YPo (Fm-3m, cubic) by r2SCAN+rVV10 → cell volume 250.6 Å³, number of formula units Z 4, volume per atom 31.32 Å³
Y2Pt6Si (C2/m, monoclinic) by PET-MAD-S 1.6 (machine-learned potential) → cell volume 319.2 Å³, number of formula units Z 2, volume per atom 17.73 Å³
MgGeN2 (I-42d) by r2SCAN+rVV10 → cell volume (16 atoms) 186.6 Å³
ZnO (P42/mnm, tetragonal) by MACE-MPA-0 (machine-learned potential) → cell volume 104.3 Å³, number of atoms in the cell 8
WO2 (I41/amd, tetragonal) by r2SCAN+D3(BJ) → cell volume 128.9 Å³, number of atoms in the cell 12
Zr2Zn2Sn (Cmmm, orthorhombic) by r2SCAN → cell volume (10 atoms) 188.4 Å³, volume per atom 18.84 Å³
Mo2AsP (Pmn21, orthorhombic) by r2SCAN → cell volume (8 atoms) 123.2 Å³
Ta4Au (Fmmm, orthorhombic) by EAM (force field) (remark: doubtful: it relaxed to a cell whose proportions differ from the given one's by over 8%) → cell volume (20 atoms) 363.8 Å³, volume per atom 18.19 Å³
NbW3 (R-3m, rhombohedral) by r2SCAN → cell volume (hexagonal axes, Z = 6) 392.2 Å³, volume per atom 16.34 Å³
HfMoTiN3 (Imm2, orthorhombic) by SevenNet-0 (machine-learned potential) → cell volume (Z = 2) 125.6 Å³
TaVN2 (P-6, hexagonal) by PBEsol → cell volume (12 atoms) 123.9 Å³, volume per atom 10.33 Å³
Ag2CuSiS4 (I-4) by LDA → cell volume (Z = 2) 302.7 Å³, volume per atom 18.92 Å³
TmIr2 (Fd-3m) by r2SCAN → cell volume 418.1 Å³, number of atoms in the cell 24
W2CrMoO12 (P4, tetragonal) by LDA → cell volume (Z = 1) 197.2 Å³
Hf3TiTe8 (C2/m, monoclinic) by rev-vdW-DF2 → cell volume 695.2 Å³, number of atoms in the cell 24
MgZnCd2Se4 (Cm, monoclinic) by PBEsol → cell volume 417.2 Å³, number of formula units Z 2
Nb2N (P42/mnm, tetragonal) by SG4 → cell volume 80.18 Å³, number of atoms in the cell 6
BaSr2ZrAl2O9 (P-3m1, trigonal) by HSE06 → cell volume (Z = 1) 183.5 Å³
CdHgS2 (Cm, monoclinic) by vdW-DF-cx → cell volume 410.5 Å³, number of formula units Z 4
Zr2HfSiO8 (I-4) by MACE-MPA-0+D3(BJ) (machine-learned potential) → cell volume 260.3 Å³, number of atoms in the cell 24
Cu2HgSnTe4 (Aem2, orthorhombic) by SevenNet-l3i5 (machine-learned potential) → cell volume (32 atoms) 993.9 Å³
ZrFe4B4 (P42/nmc) by r2SCAN → cell volume (Z = 2) 167.9 Å³, volume per atom 9.330 Å³
CaMgAgAuGa (C2221, orthorhombic) by HSE06 → cell volume 437.0 Å³, number of atoms in the cell 20
MgInSc2Ni (Cmcm) by HSE06 → cell volume 396.6 Å³, number of atoms in the cell 20
C15 NbCo2 by r2SCAN → cell volume (24 atoms) 297.3 Å³
HfV2TiN2 (Pm, monoclinic) by SevenNet-l3i5 (machine-learned potential) (remark: doubtful: it relaxed to a cell whose proportions differ from the given one's by over 8%) → cell volume 72.64 Å³, number of formula units Z 1, volume per atom 12.11 Å³
Ag3AsSe3 (R3c, rhombohedral) by r2SCAN+rVV10 → cell volume (hexagonal axes) 963.5 Å³, number of formula units Z 6
Ba2MnSn2O7 (P-421m, tetragonal) by PBE+U → cell volume 459.8 Å³, number of atoms in the cell 24, volume per atom 19.16 Å³
Pb2Sn4CdHgTe8 (Fmmm, orthorhombic) by SevenNet-0 (machine-learned potential) → cell volume 2087 Å³, number of atoms in the cell 64
Tl2CuNbS4 (Fddd, orthorhombic) by r2SCAN+rVV10 → cell volume 1620 Å³, number of atoms in the cell 64
Cu2TcBr6 (R-3, rhombohedral) by r2SCAN+rVV10 → cell volume (hexagonal axes) 677.4 Å³, number of formula units Z 3
LiHfPtAl (F-43m, cubic) by HSE06 → cell volume 246.4 Å³, number of atoms in the cell 16